formula  space group  method  result  measured
AlPO4  R-3m  r2SCAN+rVV10  volumetric mass density 2.28 g/cm3; formation energy with respect to competing phases 43 meV atom⁻¹; cohesive energy Ec 5.96 eV/atom  AlPO4 (berlinite, hexagonal, P3121): density = 2.618 g/cm³ (X-ray)
VMnAs  Amm2, No. 38  r²SCAN  volumetric mass density 7.12 g/cm3; formation energy with respect to competing phases 101 meV atom⁻¹; cohesive energy Ec 3.98 eV/atom; DOS at EF 0.43 per eV per atom  -
Mg₂Ni₃Ga  P6₃/mmc, No. 194  r²SCAN  volumetric mass density 6.04 g/cm3; cohesive energy Ec 3.69 eV/atom; DOS at EF 0.45 per eV per atom  -
Au₂BiSn  P6̄m2, No. 187  r²SCAN  volumetric mass density 12.21 g/cm3; mean nearest-neighbour distance 2.851 Å; cell length a 4.487 Å; cell length c 5.629 Å; ⟨dNN⟩ (Bi site, 6-fold coordination) 2.963 Å  -